Calculated properties

1. C18H14ClF3O2 (P21): r2SCAN+rVV10 electron density of states mass 2.8 m_e, effective density of conduction states at 300 K 1.2e+20 per cm³, distance to the next conduction band 0.13 eV, hole mass 13 m_e, hole density of states mass 7.1 m_e, effective density of valence states at 300 K 4.8e+20 per cm³
2. Fe5Pt6Ge (Immm): DFT-r2SCAN electrons per atom (filled shells, Ge 4p) 3.0, band centre from the Fermi level (filled shells, Ge 4p) -5.12 eV
3. NbV2SiC4 (P3m1): DFT-PBEsol lowest optical phonon at the zone centre (negative if imaginary) 84.61 cm⁻¹
4. AlBa₃Sb₂O₉ (P3̄m1, trigonal): DFT-r2SCAN colour CIELAB (L*) 38, colour CIELAB (a*) 3, colour CIELAB (b*) 7, colour CIELAB (C*) 7